ZrCoNiAl (F-43m) was studied in DFT (r2SCAN), where its Bader partial charge averaged over Zr sites equals 1.47 e, its Bader partial charge averaged over Co sites equals -1.22 e, its Bader partial charge averaged over Ni sites equals -1.39 e and its Bader partial charge averaged over Al sites equals 1.13 e.
BaCa3Cs4F12 (Im-3m) was studied in DFT (r2SCAN), where its Bader partial charge averaged over Cs sites equals 0.91 e, its Bader partial charge averaged over Ba sites equals 1.68 e, its Bader partial charge averaged over Ca sites equals 1.67 e and its Bader partial charge averaged over F sites equals -0.86 e.
Ag3Ca6Zn (P21/m) was studied in DFT (r2SCAN), where its Bader partial charge averaged over Ca sites equals 1.25 e, its Bader partial charge averaged over Ag sites equals -1.92 e and its Bader partial charge averaged over Zn sites equals -1.73 e.
Within DFT (r2SCAN), BaMg2GaSi (I4mm) is found to have a Bader partial charge averaged over Ba sites of 1.19 e, a Bader partial charge averaged over Mg sites of 1.41 e, a Bader partial charge averaged over Ga sites of -1.87 e and a Bader partial charge averaged over Si sites of -2.13 e.
HfPd4In3 (I4/mmm) was studied in DFT (r2SCAN), where its Bader partial charge averaged over Hf sites equals 1.76 e, its Bader partial charge averaged over Pd sites equals -0.82 e and its Bader partial charge averaged over In sites equals 0.51 e.
AgCd2AlO4 (I-42m) was studied in DFT (r2SCAN), where its Bader partial charge averaged over Ag sites equals 0.59 e, its Bader partial charge averaged over Cd sites equals 1.24 e, its Bader partial charge averaged over Al sites equals 2.55 e and its Bader partial charge averaged over O sites equals -1.41 e.
Cl6LiNa2Tl (R3) was studied in r²SCAN+rVV10, where its Bader partial charge averaged over Na sites equals 0.88 e, its Bader partial charge averaged over Li sites equals 0.91 e, its Bader partial charge averaged over Tl sites equals 1.39 e and its Bader partial charge averaged over Cl sites equals -0.68 e.
Ba2Sr4Sb3F2 (I4/mmm) was studied in r²SCAN+rVV10, where its Bader partial charge averaged over Ba sites equals 1.26 e, its Bader partial charge averaged over Sr sites equals 1.40 e, its Bader partial charge averaged over Sb sites equals -2.10 e and its Bader partial charge averaged over F sites equals -0.91 e.